compound & space group & case & functional & basal-plane ρλ [10⁻¹⁶ Ω m²] & c-axis resistivity–mean free path product [10⁻¹⁶ Ω m²] \\
\hline
Zr2VZn & P4/mmm & on the lattice of Ti2VZn & r²SCAN & 6.543 & 10.91 \\